First-principles data

PET-MAD, in a cluster expansion on structures that the potential relaxed and DFT didn't run on ScHfN2 (space group No. 166), pair: Hf Sc finished: anti-site defect concentration at T = 1000 K (MLIP-trained CE) = 50 %, ordering energy ΔE_ord (CE trained on ML potential energies) = 7 meV atom⁻¹
PET-MAD, in a cluster expansion on structures that the potential relaxed and DFT didn't run on LiIrPtAl (space group F-43m), pair: Ir Pt finished: anti-site defect concentration at T = 1000 K (MLIP-trained CE) = 50 %, ordering energy ΔE_ord (CE trained on ML potential energies) = -7 meV atom⁻¹